When KCa2W2ReO12 (C2/c) is calculated with r²SCAN, the total spin moment is 0.00 μB/formula unit. When orthorhombic BeSiN₂ (Pna2₁) is calculated with HSE06, the net magnetic moment is 0.00 μB/formula unit. We ran r2SCAN+U on Na₃MnCl₆ (P2₁/c) and found that its magnetic moment is 4.0 μB/formula unit. When MnAs₂O₆ (P3̄1m) is calculated with LDA+U (remark: other calculations of this phase find no net moment), the magnetic moment is 5.00 μB/formula unit. When Eu₂Zn₅In (Cmcm) is calculated with PBE+U (remark: another spin order may be lower), the magnetic moment is 14.58 μB per formula unit. When MnRh₅ (Cmmm) is calculated with WC, the magnetic moment is 1.89 μB/formula unit. We ran r2SCAN+rVV10 on Sr4Au7 (P2/m) and found that its total spin moment per formula unit is 0.00 μB. When HfSn₃O₈ (Cmmm) is calculated with r²SCAN, the total magnetic moment is 0.00 μB per formula unit. We ran r²SCAN on LaZr₂CN₂ (P3̄m1) and found that its total spin moment is 0.00 μB per formula unit. We ran HSEsol on Al₅Si₁₈C₂₀PN₄ (P1) and found that its magnetic moment per formula unit is 0.00 μB. When NaLi₈NSe₃ (Pm3̄m) is calculated with r²SCAN, the net magnetic moment is 0.00 μB/formula unit. When Mn₅PdCo₆ (Cmmm) is calculated with r²SCAN (remark: another spin order may be lower), the total magnetic moment is 27.02 μB per formula unit.